First-principles data

ScHf5N5 in #12 was studied in r²SCAN, where its bandwidth of hyperbolic dispersion equals 0.00 eV and its mean imaginary dielectric constant ε₂ due to interband transitions at wavelengths of 800 to 2500 nm equals 33. Within r²SCAN, CaAgIn in #189 is found to have a bandwidth of hyperbolic dispersion of 0.00 eV and a mean imaginary dielectric constant ε₂ due to interband transitions at wavelengths of 800 to 2500 nm of 35. Mg4RhCu3 in P4/mmm was studied in r²SCAN, where its bandwidth of hyperbolic dispersion equals 0.00 eV and its mean imaginary dielectric constant ε₂ due to interband transitions at wavelengths of 800 to 2500 nm equals 32. Within r²SCAN, Y4RuAu3 in P4/mmm is found to have a bandwidth of hyperbolic dispersion of 0.00 eV and a mean imaginary dielectric constant ε₂ due to interband transitions at wavelengths of 800 to 2500 nm of 27. Cr2Ni9Zn in P4/mmm was studied in r²SCAN, where its bandwidth of hyperbolic dispersion equals 0.00 eV and its mean imaginary dielectric constant ε₂ due to interband transitions at wavelengths of 800 to 2500 nm equals 58. NbAu3 in #123 was studied in r²SCAN, where its bandwidth of hyperbolic dispersion equals 0.00 eV and its mean imaginary dielectric constant ε₂ due to interband transitions at wavelengths of 800 to 2500 nm equals 41. ScIrCuSi2 in I-4m2 was studied in r²SCAN, where its bandwidth of hyperbolic dispersion equals 0.00 eV and its mean imaginary dielectric constant ε₂ due to interband transitions at wavelengths of 800 to 2500 nm equals 39. Within r²SCAN, Ir3Sn4 in #166 is found to have a bandwidth of hyperbolic dispersion of 0.00 eV and a mean imaginary dielectric constant ε₂ due to interband transitions at wavelengths of 800 to 2500 nm of 28. Within r²SCAN, DyRh3B2 in #191 is found to have a bandwidth of hyperbolic dispersion of 0.00 eV and a mean imaginary dielectric constant ε₂ due to interband transitions at wavelengths of 800 to 2500 nm of 32. Sc6IrGa5 in #65 was studied in r²SCAN, where its bandwidth of hyperbolic dispersion equals 0.00 eV and its mean imaginary dielectric constant ε₂ due to interband transitions at wavelengths of 800 to 2500 nm equals 40. Within r²SCAN, BaMg2PtGa in #107 is found to have a bandwidth of hyperbolic dispersion of 0.00 eV and a mean imaginary dielectric constant ε₂ due to interband transitions at wavelengths of 800 to 2500 nm of 35. Within r²SCAN, SrPtGa6 in #123 is found to have a bandwidth of hyperbolic dispersion of 0.00 eV and a mean imaginary dielectric constant ε₂ due to interband transitions at wavelengths of 800 to 2500 nm of 37. Sr3Rh4Si4 in #71 was studied in r²SCAN, where its bandwidth of hyperbolic dispersion equals 0.00 eV and its mean imaginary dielectric constant ε₂ due to interband transitions at wavelengths of 800 to 2500 nm equals 35. Within r²SCAN, Sr2Pt4Al3 in Cmce is found to have a bandwidth of hyperbolic dispersion of 0.00 eV and a mean imaginary dielectric constant ε₂ due to interband transitions at wavelengths of 800 to 2500 nm of 44. La2Ni4PdGe3 in P-4m2 was studied in r²SCAN, where its bandwidth of hyperbolic dispersion equals 0.00 eV and its mean imaginary dielectric constant ε₂ due to interband transitions at wavelengths of 800 to 2500 nm equals 29. Y2Pt6B in P-3m1 was studied in r²SCAN, where its bandwidth of hyperbolic dispersion equals 0.00 eV and its mean imaginary dielectric constant ε₂ due to interband transitions at wavelengths of 800 to 2500 nm equals 25.